Formula  Space group  Functional  Result
Nb3Se  Pm-3n  vdW-DF3-opt1  conventional cell volume (Z = 2) 133.8 Å³
WMoSi4C6  P3m1  TM  conventional cell volume (12 atoms) 132.8 Å³
MnFeSn4  I422  r2SCAN meta-GGA  conventional cell volume 240.7 Å³; number of atoms in the cell 12
kanonaite (MnAlSiO5)  -  r2SCAN+U  conventional cell volume (Z = 4) 368.0 Å³
zincblende SnGe  -  DFT (PBE)  conventional cell volume 240.0 Å³; number of formula units Z 4; volume per atom 30.00 Å³
Mn2IrCo2PdGa2  P-4m2  r2SCAN meta-GGA  conventional cell volume 104.7 Å³; number of atoms in the cell 8
Li2CaAg2P2  R-3m  r2SCAN+D4+SOC  conventional cell volume (hexagonal axes) 361.7 Å³; number of atoms in the cell 21; volume per atom 17.22 Å³
HfNbC2  R-3m  PET-OMat-S (machine-learned potential)  conventional cell volume (hexagonal axes) 143.1 Å³; number of formula units Z 3; volume per atom 11.92 Å³
AuGe4P2  C2/m  SevenNet-0 (machine-learned potential)  conventional cell volume (14 atoms) 279.7 Å³
Mg4Rh2SnGe  P-6m2  OFR2  conventional cell volume 144.1 Å³; number of atoms in the cell 8; volume per atom 18.01 Å³
SbSI (antimony sulfoiodide)  Pnma  DFT-LDA  conventional cell volume 324.6 Å³; number of formula units Z 4; volume per atom 27.05 Å³
LaYO3 (lanthanum yttrium oxide)  R-3  DFT (PBEsol)  conventional cell volume (hexagonal axes) 470.1 Å³; number of atoms in the cell 30; volume per atom 15.67 Å³
HfZrInGa  P4mm  TPSS  conventional cell volume 79.09 Å³; number of atoms in the cell 4
BeMn2Si2O7  P21  r2SCAN+U+rVV10  conventional cell volume (48 atoms) 506.4 Å³
InAlPSb  R3m  MACE-MPA-0 (machine-learned potential)  conventional cell volume (hexagonal axes) 666.3 Å³; number of atoms in the cell 24
CaNiV3O8  R-3m  PBE+U  conventional cell volume (hexagonal axes) 517.9 Å³; number of atoms in the cell 39
Ag8AlGa5  Pm  r2SCAN meta-GGA  conventional cell volume (14 atoms) 237.8 Å³
Zr3TaC4  R-3m  PET-OMat-S (machine-learned potential)  conventional cell volume (hexagonal axes, Z = 3) 300.7 Å³; volume per atom 12.53 Å³
SrLu2S2H4  I4/mmm  SevenNet-0 (machine-learned potential)  conventional cell volume 261.2 Å³; number of formula units Z 2; volume per atom 14.51 Å³
HfZrSe2Te2  C2/m  rVV10  conventional cell volume 349.0 Å³; number of atoms in the cell 12
YTa3C4  Cmmm  r2SCAN meta-GGA  conventional cell volume 192.3 Å³; number of formula units Z 2
HfZrTiWS8  P2/m  rev-vdW-DF2  conventional cell volume 239.5 Å³; number of atoms in the cell 12
Ruddlesden-Popper Sr2HfO4  -  PET-OMat-S (machine-learned potential)  conventional cell volume (14 atoms) 217.0 Å³
LiYS2  P-3m1  r2SCAN+rVV10  conventional cell volume 81.96 Å³; number of atoms in the cell 4; volume per atom 20.49 Å³